Formula	Symmetry	Method	Wulff-averaged surface energy from slabs optimized by a machine learning interatomic potential without DFT relaxation [J/m^2]	Fractional contribution of the dominant facet family to the Wulff surface area, using MLFF-relaxed rather than DFT-relaxed slabs [%]	Flatness of the equilibrium crystal shape from slabs relaxed with a machine-learning potential rather than DFT	Elongation of the Wulff polyhedron based on surface slabs relaxed by a machine-learned force field instead of DFT	Sphericity Ψ of the Wulff construction from slabs optimized with a machine-learned interatomic potential and not with DFT
orthorhombic LaNi$_{2}$PtB	Imma, No. 74	a learned potential, on slabs that it relaxed and DFT didn't	1.84	35	1.145	1.07	0.96